Calculated properties

24R-SiC [R3m, No. 160], silicon-site nickel, site at 0 0 0.71, multiplicity 3, Wyckoff letter a | r2SCAN with HSE06 band edges | (+2/+1) double donor level above the valence band: 0.24 eV | (+2/+1) double donor level below the conduction band: 2.37 eV | (+1/0) donor level above the valence band: 0.82 eV | (+1/0) donor level below the conduction band: 1.79 eV | (0/-1) acceptor level above the valence band: 1.44 eV | (0/-1) acceptor level below the conduction band: 1.17 eV
trigonal SrZrV₂O₈ [P-3m1, No. 164], conduction electrons | HSE06 + SOC | Seebeck coefficient at 900 K and a carrier concentration of 1e+18 cm⁻³: -747 μV/K | Seebeck coefficient at 900 K and a carrier concentration of 1e+19 cm⁻³: -549 μV/K | Seebeck coefficient at 900 K and a carrier concentration of 1e+20 cm⁻³: -352 μV/K | Seebeck coefficient at 900 K and a carrier concentration of 1e+21 cm⁻³: -168 μV/K
WSi₂ deposited on Si (110), with segregated Sc | r2SCAN with HSE06 band edges (remark: this method failed its lab check) | Ec − EF at the interface: 0.59 eV | EF − Ev at the interface: 0.53 eV
trigonal RbNaZnF₆ [P312, No. 149] | DFT (r2SCAN) (remark: doubtful: a missing or small moment may come from starting with too little spin, or none) | computed band gap Eg: 0.00 eV
BaAgAl [P21/c] | DFT (r2SCAN) | electric field gradient (EFG) Vzz at aluminum nuclei: 1.77 ×10²¹ V/m² | EFG asymmetry (Al): 0.90 | magnitude of CQ(Al): 6.26 MHz | highest nuclear quadrupole resonance frequency of aluminum: 1.68 MHz
tetragonal Fe₅CoPt₂ [I4/mmm, No. 139] | DFT (r2SCAN) | (ρλ)_max (worst transport axis): 10.0 ×10⁻¹⁶ Ω m² | spin polarization of the current: 67 %
monoclinic Li₄PdIrO₆ [C2, No. 5] | DFT (r2SCAN) | opposite-spin valence band edge below the VBM: 0.22 eV | conduction band edge splitting ΔEc between spin channels: 0.67 eV
rhombohedral BaIn₂P₂ [R-3m, No. 166] | PET-OMat-S (machine-learned potential) (remark: without LO-TO splitting) | top zone-centre optical mode: 256 1/cm